DFT-r2SCAN predicts that Zr₃Pt₂ [No. 127] has an absorption of a small sphere in water (400 to 700 nm) of 17 μm²/μm³ and an absorption of a small sphere in water (700 to 1350 nm) of 3.9 μm²/μm³. DFT-r2SCAN gives Ba2Zn4Al3Sn [P-4m2] an absorption of a small sphere in water (400 to 700 nm) of 14 μm²/μm³ and an absorption of a small sphere in water (700 to 1350 nm) of 7.1 μm²/μm³. DFT-r2SCAN predicts that TaNb6 [I4/mmm] has an absorption of a small sphere in water (400 to 700 nm) of 13 μm²/μm³ and an absorption of a small sphere in water (700 to 1350 nm) of 4.5 μm²/μm³. DFT-r2SCAN gives YZr₅Zn₆ [No. 71] an absorption of a small sphere in water (400 to 700 nm) of 14 μm²/μm³ and an absorption of a small sphere in water (700 to 1350 nm) of 4.5 μm²/μm³. DFT-r2SCAN predicts that Nb₅In [No. 65] has an absorption of a small sphere in water (400 to 700 nm) of 12 μm²/μm³ and an absorption of a small sphere in water (700 to 1350 nm) of 3.8 μm²/μm³. r2SCAN+rVV10 gives Ba₄O₃ [No. 166] an absorption of a small sphere in water (400 to 700 nm) of 11 μm²/μm³ and an absorption of a small sphere in water (700 to 1350 nm) of 31 μm²/μm³. DFT-r2SCAN predicts that Zr₂Pt₂In [No. 136] has an absorption of a small sphere in water (400 to 700 nm) of 13 μm²/μm³ and an absorption of a small sphere in water (700 to 1350 nm) of 4.9 μm²/μm³. DFT-r2SCAN gives Zr3Rh7Si4 [C2/m] an absorption of a small sphere in water (400 to 700 nm) of 12 μm²/μm³ and an absorption of a small sphere in water (700 to 1350 nm) of 4.2 μm²/μm³. DFT-r2SCAN predicts that ZrNbAu₂Ge₄ [No. 99] has an absorption of a small sphere in water (400 to 700 nm) of 11 μm²/μm³ and an absorption of a small sphere in water (700 to 1350 nm) of 3.0 μm²/μm³. DFT-r2SCAN predicts that Y₂Mo₂Ge₂C [No. 12] has an absorption of a small sphere in water (400 to 700 nm) of 13 μm²/μm³ and an absorption of a small sphere in water (700 to 1350 nm) of 5.1 μm²/μm³. DFT-r2SCAN gives Hf3Ti7Ga3Sb3 [P-62m] an absorption of a small sphere in water (400 to 700 nm) of 17 μm²/μm³ and an absorption of a small sphere in water (700 to 1350 nm) of 4.5 μm²/μm³. r2SCAN+rVV10 predicts that Y₃HfSb₅ [No. 193] has an absorption of a small sphere in water (400 to 700 nm) of 12 μm²/μm³ and an absorption of a small sphere in water (700 to 1350 nm) of 3.9 μm²/μm³. DFT-r2SCAN predicts that TiNbSi₂As₂ [No. 99] has an absorption of a small sphere in water (400 to 700 nm) of 6.8 μm²/μm³ and an absorption of a small sphere in water (700 to 1350 nm) of 4.2 μm²/μm³. DFT-r2SCAN predicts that CaCu₄P₂ [No. 136] has an absorption of a small sphere in water (400 to 700 nm) of 14 μm²/μm³ and an absorption of a small sphere in water (700 to 1350 nm) of 5.7 μm²/μm³.